DFT results

Compound & Symmetry & Theory & Remark & Result \\
\hline
SrNbN$_2$ (strontium niobium nitride) & R$\bar{3}$m, rhombohedral & DFT (r2SCAN) & - & net moment 0.00 μB/formula unit \\
Li4LuMgP3 & R3m & r2SCAN+rVV10 & - & magnetic moment per formula unit 0.00 μB \\
LaHTe & P-6m2 & DFT (r2SCAN) & - & magnetic moment 0.00 μB per formula unit \\
Ti$_2$MnIr$_2$CoAl$_2$ & P$\bar{4}$m2, tetragonal & PBEsol+SOC & - & net magnetic moment per formula unit 0.00 μB \\
SnGeO$_2$F$_4$ & P$\bar{1}$, triclinic & hybrid DFT (HSE06) & - & magnetic moment per formula unit 0.00 μB \\
Co6PtPd & Cm & DFT (r2SCAN) & another spin order may be lower & total spin moment 12.59 μB/formula unit \\
Mg$_2$Hf$_6$CN$_7$ & Fm$\bar{3}$m, cubic & DFT (r2SCAN) & - & total spin moment 0.00 μB per formula unit \\
MnFePdPt intermetallic & Pmm2, orthorhombic & RPBE & not the ground state & magnetic moment 7.79 μB per formula unit \\
bismuth antimonide & Amm2, orthorhombic & vdW-DF-cx & - & magnetic moment 0.00 μB per formula unit \\
Pb$_8$RhSn$_7$Te$_{16}$ (lead rhodium tin telluride) & P1, triclinic & r2SCAN+rVV10 & - & magnetic moment 0.00 μB/formula unit \\
GdC$_4$ (gadolinium carbide) & C2/m, monoclinic & DFT (r2SCAN) & - & magnetic moment per formula unit 0.00 μB \\
Hg2MoO4·H2O & P1 & r2SCAN+rVV10 & - & net magnetic moment 0.00 μB/formula unit \\
PdRuCo8 & P2/m & rev-vdW-DF2 & another spin order may be lower & total spin moment 13.13 μB per formula unit \\
KLiUF8 & I-4 & r2SCAN+U & - & total spin moment 0.00 μB/formula unit \\
Fe$_2$CoRh intermetallic & Pmma, orthorhombic & DFT (r2SCAN) & - & total spin moment 9.25 μB per formula unit \\
CoOs3Si6 & P-4c2 & DFT (r2SCAN) & - & total magnetic moment 0.6 μB per formula unit \\
Rb$_4$BaMn$_3$F$_{12}$ (rubidium barium manganese fluoride) & Im$\bar{3}$m, cubic & r2SCAN+U & - & magnetic moment 0.00 μB/formula unit \\
GdRh$_3$B (gadolinium rhodium boride) & Pm$\bar{3}$m, cubic & DFT (r2SCAN) & - & magnetic moment per formula unit 6.34 μB \\
Zr$_2$SnO$_5$ (zirconium tin oxide) & P2$_1$/c, monoclinic & DFT (r2SCAN) & - & magnetic moment 0.00 μB/formula unit \\
RbNiBiF6 & P3 & DFT (PBEsol) & another spin order may be lower & total spin moment per formula unit 2.00 μB \\
Y$_3$Fe$_5$GeO$_{14}$ & P3, trigonal & DFT (r2SCAN) & another spin order may be lower & net magnetic moment 4.99 μB per formula unit \\
Ta4CoIr5Al6 & I-42m & DFT (PBEsol) & another spin order may be lower & magnetic moment per formula unit 1.03 μB \\
SbTe$_3$ & Cmcm, orthorhombic & r2SCAN+rVV10 & - & net magnetic moment 0.00 μB per formula unit \\
CsBaPoF & P4/nmm, tetragonal & DFT (r2SCAN) & - & net magnetic moment 0.00 μB per formula unit \\
B2 zirconium cobalt & - & rev-vdW-DF2 & in its own antiferromagnetic order & total magnetic moment 0.00 μB/formula unit \\
CsCu$_3$O$_2$ (cesium copper oxide) & P$\bar{3}$m1, trigonal & DFT (PBE) & - & net moment 0.00 μB/formula unit \\
Fe$_5$Mn$_3$ intermetallic & Im$\bar{3}$m, cubic & DFT-LDA & another spin order may be lower & total magnetic moment 13.27 μB/formula unit \\
ScAsTe & P4/nmm & r2SCAN+rVV10 & - & total spin moment 0.00 μB per formula unit \\
Mn$_5$Al intermetallic & Cmmm, orthorhombic & DFT (r2SCAN) & - & total magnetic moment per formula unit 0.00 μB \\
MgGeN2 & Pca21 & r2SCAN+rVV10 & - & net magnetic moment per formula unit 0.00 μB \\
Co$_4$MnAlGa$_2$ intermetallic & P4/mmm, tetragonal & DFT (PBEsol) & other calculations of this phase find no net moment & magnetic moment 4.35 μB per formula unit \\
LuNiO3 & Imma & DFT (r2SCAN) & - & total magnetic moment 1.0 μB per formula unit \\